r2SCAN meta-GGA predicts that Ba$_{3}$O$_{6}$Sb$_{2}$ in P$\bar{1}$, no. 2 has a Pugh's ratio B/G of 2.19, a speed of longitudinal sound waves of 3.59 km s⁻¹, a transverse acoustic velocity of 1.91 km s⁻¹, a v$_{m}$ of 2.14 km s⁻¹, a T$_{D}$ of 233 K and a theoretical minimum κ$_{L}$ of 0.55 W m⁻¹ K⁻¹.
r2SCAN meta-GGA predicts that AlIn$_{2}$PdPt$_{2}$Ti$_{3}$ in Amm2, no. 38 (remark: metallic, and in good metals electrons carry most of the heat) has a Pugh's ratio B/G of 2.27, a speed of longitudinal sound waves of 4.93 km s⁻¹, a transverse acoustic velocity of 2.60 km s⁻¹, a v$_{m}$ of 2.90 km s⁻¹, a T$_{D}$ of 337 K and a theoretical minimum κ$_{L}$ of 0.86 W m⁻¹ K⁻¹.
r²SCAN+rVV10 gives C$_{8}$H$_{10}$CoN$_{4}$O$_{6}$S$_{2}$ in P$\bar{1}$, no. 2 a Pugh's ratio B/G of 2.37, a speed of longitudinal sound waves of 5.00 km s⁻¹, a transverse acoustic velocity of 2.59 km s⁻¹, a v$_{m}$ of 2.90 km s⁻¹, a T$_{D}$ of 405 K and a theoretical minimum κ$_{L}$ of 1.2 W m⁻¹ K⁻¹.
r2SCAN meta-GGA predicts that Cu3Se2 in P-421m (remark: metallic, and in good metals electrons carry most of the heat) has a Pugh's ratio B/G of 3.34, a speed of longitudinal sound waves of 4.17 km s⁻¹, a transverse acoustic velocity of 1.93 km s⁻¹, a v$_{m}$ of 2.17 km s⁻¹, a T$_{D}$ of 250 K and a theoretical minimum κ$_{L}$ of 0.67 W m⁻¹ K⁻¹.
r2SCAN meta-GGA gives MnInTiS3 in Cmcm a Pugh's ratio B/G of 1.23, a speed of longitudinal sound waves of 4.15 km s⁻¹, a transverse acoustic velocity of 2.59 km s⁻¹, a v$_{m}$ of 2.85 km s⁻¹, a T$_{D}$ of 316 K and a theoretical minimum κ$_{L}$ of 0.72 W m⁻¹ K⁻¹.
r2SCAN meta-GGA gives Rh$_{5}$Sc$_{6}$Zn in Immm, no. 71 (remark: metallic, and in good metals electrons carry most of the heat) a Pugh's ratio B/G of 2.72, a speed of longitudinal sound waves of 5.38 km s⁻¹, a transverse acoustic velocity of 2.67 km s⁻¹, a v$_{m}$ of 3.00 km s⁻¹, a T$_{D}$ of 348 K and a theoretical minimum κ$_{L}$ of 0.91 W m⁻¹ K⁻¹.
r2SCAN meta-GGA gives Pt$_{9}$Zn$_{2}$Zr in P4/mmm, no. 123 (remark: metallic, and in good metals electrons carry most of the heat) a Pugh's ratio B/G of 2.73, a speed of longitudinal sound waves of 4.43 km s⁻¹, a transverse acoustic velocity of 2.20 km s⁻¹, a v$_{m}$ of 2.47 km s⁻¹, a T$_{D}$ of 296 K and a theoretical minimum κ$_{L}$ of 0.80 W m⁻¹ K⁻¹.
r2SCAN meta-GGA predicts that ErReB4 in Pbam (remark: metallic, and in good metals electrons carry most of the heat) has a Pugh's ratio B/G of 1.19, a speed of longitudinal sound waves of 6.94 km s⁻¹, a transverse acoustic velocity of 4.37 km s⁻¹, a v$_{m}$ of 4.81 km s⁻¹, a T$_{D}$ of 661 K and a theoretical minimum κ$_{L}$ of 1.9 W m⁻¹ K⁻¹.
r2SCAN meta-GGA predicts that tetragonal BaCu$_{2}$S$_{2}$ has a Pugh's ratio B/G of 2.26, a speed of longitudinal sound waves of 4.50 km s⁻¹, a transverse acoustic velocity of 2.37 km s⁻¹, a v$_{m}$ of 2.65 km s⁻¹, a T$_{D}$ of 295 K and a theoretical minimum κ$_{L}$ of 0.72 W m⁻¹ K⁻¹.
r²SCAN+rVV10 predicts that Bi$_{2}$MgSe$_{4}$ in Fd$\bar{3}$m, no. 227 has a Pugh's ratio B/G of 3.53, a speed of longitudinal sound waves of 3.48 km s⁻¹, a transverse acoustic velocity of 1.58 km s⁻¹, a v$_{m}$ of 1.78 km s⁻¹, a T$_{D}$ of 172 K and a theoretical minimum κ$_{L}$ of 0.39 W m⁻¹ K⁻¹.
r2SCAN meta-GGA gives Ga$_{8}$Mg$_{2}$Zn in P4/mmm, no. 123 (remark: metallic, and in good metals electrons carry most of the heat) a Pugh's ratio B/G of 4.52, a speed of longitudinal sound waves of 3.69 km s⁻¹, a transverse acoustic velocity of 1.53 km s⁻¹, a v$_{m}$ of 1.73 km s⁻¹, a T$_{D}$ of 196 K and a theoretical minimum κ$_{L}$ of 0.55 W m⁻¹ K⁻¹.
r2SCAN meta-GGA gives Sr6CaZr(BO3)6 in R-3 a Pugh's ratio B/G of 1.58, a speed of longitudinal sound waves of 5.46 km s⁻¹, a transverse acoustic velocity of 3.20 km s⁻¹, a v$_{m}$ of 3.55 km s⁻¹, a T$_{D}$ of 452 K and a theoretical minimum κ$_{L}$ of 1.2 W m⁻¹ K⁻¹.